First-principles data

When RbMnAs2O7 (P-1) is calculated with r2SCAN+U shifted to the HSE06 gap, the refractive index (589 nm, 20° from c) is 1.74, the principal refractive index at 589 nm (41° from a) is 1.82 and the 589 nm refractive index along an indicatrix axis inclined at 29° to b is 1.86. We ran r2SCAN with HSE06's shift on SiBZrAlOxNy glass (Si:B:Zr:Al = 56:30:9:5, O:N = 84:16) (remark: a learned potential made the glass) and found that its calculated optical band gap Eg from the Tauc plot is 4.992 eV and its index of refraction at 633 nm is 1.628. When the Mg-Cu-Au compound Mg₂Cu₄Au₃ (C2/m) is calculated with r2SCAN, the Mg-site Vzz is 0.68 ×10²¹ V/m², the EFG asymmetry (Mg) is 0.11, the magnitude of CQ(Mg) is 3.28 MHz and the highest zero-field quadrupole resonance frequency of the Mg nuclei is 0.982 MHz. When Sc₂AsS (P6₃/mmc) is calculated with r2SCAN, the absorptive part of the interband relative permittivity at 3 eV is 6.1 and the absorptive part of the interband relative permittivity at 5 eV is 8.1. When the silver lead chloride Ag₄PbCl₆ (Cm) is calculated with r2SCAN+rVV10, the ΔE(VB1–VB2) is 0.03 eV. We ran RPA@r2SCAN on CuAu-ordered CuAlS₂ and found that its E_f is -1.10 eV atom⁻¹. When interstitial magnesium in Al–O glass (40 at.% Al and 60 at.% O) is calculated with HSE06 (remark: this method missed its lab check; a learned potential made the glass), the spread (1σ) across sites of the vertical defect level above Ev for charge +1 to +2 is 0.33 eV and the spread (1σ) across sites of the vertical defect level above Ev for charge 0 to +1 is 0.95 eV. We ran r2SCAN+rVV10 on CaPa2Se6 (C2/m) and found that its ΔE_hull is 61 meV/atom, its cohesive energy of the solid is 5.19 eV atom⁻¹, its crystal density is 5.49 g/cm^3 and its SOC-corrected formation energy is -1.640 eV atom⁻¹. We ran r2SCAN on the Sc-Nb-In compound Sc₆NbIn₅ (Cmmm) and found that its lightness (L*) is 78, its CIELAB a* is 1, its b* value is 2 and its CIELAB chroma C* is 2. We ran r2SCAN on the indium gallium phosphide In₅Ga₃P₈ (C2/m) and found that its K0 is 83 GPa. When Ti₂Mo₂Rh₂C₂N (P6₃mc) is calculated with r2SCAN, the K0 is 268 GPa. When the calcium indium oxide Ca₄InO₅ (I4/m) is calculated with r2SCAN, the volume per atom is 14.0 A^3/atom. When the strontium phosphide Sr₃P₄ (Fdd2) is calculated with HSE06 + spin-orbit coupling, the intrinsic conductivity per unit relaxation time (σ/τ) at T = 900 K is 0.0014 ×10¹⁸ per Ω m s. We ran r2SCAN with HSE06 band edges on Li on Mg's site in Mg2SnGeP4 (I-4) (site 2c at 0 0.5 0.25) and found that its acceptor ionization energy (0/−) is 0.10 eV and its charge-state transition level (0/−) under the CBM is 2.17 eV. We ran r2SCAN+rVV10 shifted to the HSE06 gap on NaH3 (C2/m) and found that its direct absorption onset at α = 1 μm⁻¹ is 4.95 eV, its calculated absorption onset energy minus bandgap is 1.01 eV, its direct absorption onset at α = 10 μm⁻¹ is 5.33 eV, its α_dir(589 nm) is 0.00 per μm and its limiting efficiency of a 0.5-micrometre-thick solar cell based on the direct absorption spectrum is 0.0 %. We ran r2SCAN on red lead (Pb₃O₄) (300 K) and found that its κ_lat (a axis) is 1.4 W/mK, its LTC along the b-axis is 1.4 W/mK and its c-axis phonon thermal conductivity kph is 2.2 W/mK.